Computed values

crystal, space group, method, reflectivity at 450 nm [%], reflectivity at 550 nm [%], reflectivity at 633 nm [%], reflectivity at 650 nm [%]
Ba4YCu3O9, Pm-3n, DFT-r2SCAN, 12, 8, 6, 6
SnBiAs2, #160, r2SCAN+rVV10, 60, 55, 55, 56
Mg4Ag5Ga2, #10, DFT-r2SCAN, 78, 78, 76, 75
Mg5Ta3N8, #166, DFT-r2SCAN, 25, 21, 17, 16